Computed values

- NiSb on 6H-SiC(000-1): r²SCAN interfacial energy per unit area (γ_int) 1.51 J/m²
- MgMnAs (magnesium manganese arsenide) (P4/nmm, no. 129): HSE06 computed energy band gap 0.00 eV
- beta-Na2ThF6, hole carriers: HSE06 + spin-orbit coupling Seebeck coefficient α for a doping density of 1e+18/cm³ at 300 K 755 μV/K, Seebeck coefficient α for a doping density of 1e+19/cm³ at 300 K 557 μV/K, Seebeck coefficient α for a doping density of 1e+20/cm³ at 300 K 358 μV/K, Seebeck coefficient α for a doping density of 1e+21/cm³ at 300 K 162 μV/K
- Mg4RhCu (I422), (110) surface, ending in 2 Mg over Mg: r²SCAN work function Φ 3.67 eV
- C14H12Fe2N2O6 (P21/c, no. 14): r2SCAN+rVV10 electron effective mass at 14° from the normal to the ab plane 3.2 m₀, effective electron mass at 14° to the a direction 13 m₀
- NiFeV4O12 (nickel iron vanadium oxide) (C2, no. 5): r2SCAN+U net spin moment 0.33 μB per atom
- Np2H2BrCl3 (Pm, no. 6): r2SCAN+rVV10 hole eff. mass (b direction) 4.4 m₀
- La3Cu3Bi4 (I-43d), +2% uniaxial strain along [110]: PBEsol volume per atom 24.9 Å3/atom
- SrTiO3 (strontium titanium trioxide) (Imma, no. 74), point defect Ni_{Ti}: r2SCAN with HSE06 band edges (remark: further charges may be stable; By its imaginary polar vibration the perfect crystal would distort at 0 K, and these numbers are for the undistorted form) ZPL of the conduction-band-to-defect transition (initial charge state 0) 1.90 eV, lattice relaxation energy for electron capture by the 0 charge state 0.94 eV, mean energy of the phonons coupled to electron capture by a center of charge 0 77 meV, lower bound on the Huang–Rhys factor S for electron capture in charge state 0 12.1, PL band maximum ħω_max for radiative capture of a CBM electron in charge state 0 0.97 eV
- RbPuO(AsO4) (C2/c, no. 15): r²SCAN electron DOS effective mass 9.0 m₀, effective density of states for electrons at T = 300 K 6.8e+20 per cm³, energy of the next same-spin conduction band above the lowest conduction band 0.14 eV, energy separation to the opposite-spin conduction band minimum 1.38 eV, mh* 6.2 m₀, hole DOS mass mdh 9.9 m₀
- Cs3PtO2 (cesium platinum oxide) (Pnnm, no. 58): r2SCAN+rVV10 energy above the hull (EAH) 0.0 meV atom⁻¹, atomisation energy per atom 3.46 eV/atom, mass per unit volume 6.15 g/cm3, formation energy E_f calculated with spin–orbit coupling (SOC) -1.098 eV/atom
- Ca2AsPS6 (R3), -0.5% biaxial strain in the (0001) plane: HSE06+D3 cell length a 6.534 Å, c-axis length 20.20 Å, mass per unit volume 2.524 g/cm3, mean nearest-neighbour distance 2.236 Å, minimum first-shell coordination distance d_min of Ca 2.821 Å, longest Ca bond length in the first coordination shell 2.903 Å